Crystal	Symmetry	System	Method	Remark	Result
Ti5B4S3	#187	-	PBEsol	-	net magnetic moment μ 0.00 μB/atom
TiNiPt6	#123	-	r2SCAN	-	abs(m_spin) on Ni (SOC) 1.04 μ_B
Nb4MoS10	#160	neutral sulfur-site vacancy (V_{S}) (site 5 of 10), 45-atom host supercell, chemical potentials taken from the elemental phases	vdW-DF3-opt1	doubtful: it includes the strain energy of another functional's geometry	energy of formation 2.68 eV
(100)-oriented Sr3Au4Si4 surface	#71	top layer Sr3Au4Si4, then Sr3Au4Si4	r2SCAN	-	workfunction 3.56 eV
alpha-germanium	-	chlorine interstitial defect (Cl_{i}), at the allowed chemical potentials that minimize its formation energy	r²SCAN with HSE06 band edges	-	formation energy with the Fermi level at midgap 3.14 eV
HfIr2Zn	#225	-	r2SCAN	-	ρ 16.94 g/cm³; energy relative to the most stable decomposition products -45 meV per atom; cohesive energy Ec 6.32 eV per atom; total density of states (TDOS) at EF 0.08 per eV per atom
RhPt	#166	-	LDA	doubtful	E − E(P4/mmm) 10.97 meV per atom
Ge(SeO4)2	#147	-	r²SCAN+D4	-	net magnetic moment μ 0.00 μB/atom
Ta (110) on a HfSi (111) substrate	-	-	r²SCAN+rVV10	-	film–substrate separation 1.57 angstrom
ZrMoO4	#141	-	DFT (HSE06)	-	HSE06 starting-point band gap for G0W0 3.02 eV
(110)-oriented Ca2Bi2O7 surface	#74	top layer half a layer of O, then O and 2 O, from the bulk band edges	HSE06	-	conduction band minimum below the vacuum level 6.06 eV
(100)-oriented Pd8Ag surface	#139	film thickness 8.3 Å	r2SCAN	-	mean nearest-neighbour distance 2.703 angstrom; distance between the top and bottom atomic planes of the slab 6.813 angstrom; min. internuclear distance 2.692 angstrom
Ba4Ir	#65	-	r²SCAN+rVV10	-	heat of formation -0.17 eV per atom
Hg4STe3	P3m1	-	HSE06	-	heat of formation -0.24 eV per atom
C2H7GdO8S	#2	-	HSE06	-	ion-clamped dielectric constant 2.64; refractive index 1.62; birefringence Δn 0.070; normal-incidence reflectance below the band gap 0.057; high-frequency polarizability α∞ 14.5 Å³ per formula unit
rock-salt zirconium(IV) carbide	#225	neutral carbon-site vacancy (V_{C})	r²SCAN with the RPA's correction	-	formation energy of a neutral vacancy of the highest-electronegativity element, including the random phase approximation correction 1.29 eV